First-principles data

compound & symmetry & system & theory & remark & result \\
\hline
Mg3HgO4 & P-6m2 & - & SevenNet-0 (machine-learned potential) & - & bulk elastic modulus 116 GPa \\
2H-barium nickelate & - & cobalt substituting for nickel (CoNi), in the growth limit that most favours this defect & r2SCAN with HSE06 band edges & - & formation energy (E$_{F}$ = E$_{g}$/2) 0.06 eV \\
Sc$_{3}$RhS$_{6}$ & R$\bar{3}$, #148 & - & r²SCAN & - & shortest Rh–S distance 2.41 Å; shortest Sc–S distance 2.56 Å \\
CrFeIr2 & I-4m2 & - & GGA-PBEsol & doubtful & V/N 12.5 Å^3/atom \\
Cu$_{3}$Ni$_{2}$RhO$_{6}$ & C2/m, #12 & - & HSE & - & calculated band gap in one spin channel 3.47 eV \\
rhombohedral Al$_{2}$O$_{3}$(11$\bar{2}$3) on top of rhombohedral RbDyO$_{2}$(10$\bar{1}$4) & - & - & r2SCAN+rVV10 with HSE06 band edges & 4f levels left out & VBO (film − the substrate) -0.542 eV; CBO (film − the substrate) 2.62 eV \\
SrAg$_{2}$Al$_{5}$ (103) & Immm, #71 & top layer Ag, then 2 Al & r²SCAN & - & workfunction 3.96 eV \\
amorphous Si4O5N2 & - & holes trapped by the film itself & HSE & this method failed its lab check in oxides; a learned potential made the glass; HSE06 spreads holes too much in silica; often metastable & σ of ε(+2/+1) − E$_{VBM}$ over sites 0.83 eV; σ of ε(+2/0) − E$_{VBM}$ over sites 0.45 eV \\